r2SCAN with HSE06 band edges run on Mg2Pt3O8 (C2/m), interstitial H, in equilibrium with the phases into which the crystal would decompose finished: ΔEf(q = +1) with the Fermi energy at the VBM = -0.43 eV, ΔEf(q = 0) with the Fermi energy at the VBM = 1.58 eV, ΔEf(q = -1) with the Fermi energy at the VBM = 4.01 eV
r²SCAN run on Ca3Zn2 (Immm, No. 71) finished: mean Bader basin volume V_Bader of Ca = 18.1 Å^3, mean Bader basin volume V_Bader of Zn = 43.2 Å^3